First-principles data

Crystal	Space group	Method	Result
Mg3CdO4	Cm	LDA	cell volume V 384.2 Å³; number of formula units Z 4
A15 Nb3Sn	Pm-3n	PBE	cell volume V (8 atoms) 150.3 Å³
TiMo2NbC4	Pmm2	optPBE-vdW	cell volume V (8 atoms) 85.31 Å³
LiSmSi	P4/nmm, tetragonal	vdW-DF-cx	cell volume V 123.0 Å³; number of formula units Z 2; volume per atom 20.50 Å³
Sr2Ga2Al	C2/m, monoclinic	MACE-MPA-0 (machine-learned potential)	cell volume V 544.2 Å³; number of atoms in the cell 20
TiPt8	I4/mmm, tetragonal	PBEsol	cell volume V (Z = 2) 267.9 Å³
Ta2WN3	Amm2, orthorhombic	SevenNet-0 (machine-learned potential)	cell volume V 129.7 Å³; number of formula units Z 2; volume per atom 10.80 Å³
V3Ru2	P4/mmm, tetragonal	PET-OMat-S (machine-learned potential)	cell volume V (Z = 2) 134.9 Å³